Computed values

crystal; space group; method; calculated Eg^dir − Eg (DD-RSH-CAM) [eV]
Cd3TeO6; P21/c; DD-RSH-CAM with spin-orbit coupling; 0.00